Calculated properties

A Cᵢ-B_C pair in 4H-SiC was studied in DFT-r2SCAN (remark: B_C–C_i(+1) has rearranged away from the named sites), where its metastable transition level above valence band (+1/0) equals 2.45 eV.
Within vdW-DF-cx, ZrNb₂C₂ (zirconium niobium carbide) (R3̄m) is found to have an energy of formation of -0.74 eV per atom.
Rh2S3 (R-3c) was studied in DFT-r2SCAN, where its elastic constant (C11) equals 259 GPa, its elastic constant (C12) equals 107 GPa, its elastic constant (C13) equals 116 GPa, its elastic constant (C33) equals 198 GPa, its elastic constant (C44) equals 112 GPa and its elastic constant (C14) equals -17.1 GPa.
Within DFT-r2SCAN, KNaMgH4 (Cmcm) is found to have an electron mass (along a) of 0.50 m_e, an electron mass (along c) of 0.60 m_e and an electron mass (along b) of 0.68 m_e.
Within PET-OMAD-S (machine-learned potential), the Ca-Zn-Ga compound Ca₃Zn₂Ga (P4/mmm) (-1% biaxial strain parallel to (100)) (remark: without LO-TO splitting) is found to have a top optical phonon of 182 cm⁻¹.
Within DFT-r2SCAN, the Ta-Mo compound TaMo₈ (I4/mmm) is found to have an energy of formation of -0.06 eV per atom.
NaPd₃Si₂ (sodium palladium silicide) (Imm2) was studied in DFT-r2SCAN, where its plasma frequency equals 3.07 eV, its rms Fermi velocity equals 5.47 ×10⁵ m/s, its resistivity times mean free path equals 29.6 ×10⁻¹⁶ Ω m², its lowest plasma frequency equals 2.87 eV, its highest plasma frequency equals 3.19 eV and its resistivity times mean free path along best axis equals 26.8 ×10⁻¹⁶ Ω m².
Sb on Sn's site in SrSnTeO6 (P312) was studied in r²SCAN with HSE06 band edges (remark: further charges may be stable), where its unpaired electrons (charge +1) equals 0.00 and its unpaired electrons (charge 0) equals 1.
Within vdW-DF3-opt2, a nanosheet of CoSBr (C2/m) (2-layer-thick film) is found to have a calculated smallest direct gap of 0.670 eV.
Within DFT-r2SCAN, Mg15Ag (P-6m2) is found to have an elastic constant (C11) of 72.9 GPa, an elastic constant (C12) of 30.1 GPa, an elastic constant (C13) of 23.9 GPa, an elastic constant (C33) of 78.3 GPa and an elastic constant (C44) of 25.8 GPa.
Rb2(N3)Br (P4/mbm) was studied in r²SCAN+rVV10, where its hole mass (in the ab plane) equals 1.7 m_e.
Within r²SCAN+rVV10, SrLaTe₂ (strontium lanthanum telluride) (R3̄m) is found to have a states at Fermi level with spin-orbit coupling of 0.50 per eV per atom.